Hf2Mn2Al [P4/mbm] was studied in r2SCAN meta-GGA, where its electron occupation of the 5d subshell per hafnium atom equals 3.2, its occupied Hf 5d band center relative to the Fermi level equals -2.17 eV, its electron occupation of the 3d subshell per manganese atom equals 5.7, its occupied Mn 3d band center relative to the Fermi level equals -2.55 eV, its electron occupation of the 3p subshell per aluminum atom equals 2.5 and its occupied Al 3p band center relative to the Fermi level equals -2.76 eV.
the Sc-Cu-Sn compound Sc3Cu4Sn2 [P-62m] was studied in r2SCAN meta-GGA, where its electron occupation of the 5p subshell per tin atom equals 3.4 and its occupied Sn 5p band center relative to the Fermi level equals -2.56 eV.